First-principles data

* cubic YH3: DFT-PBE unit cell volume (16 atoms) 137.4 Å³, volume per atom 8.590 Å³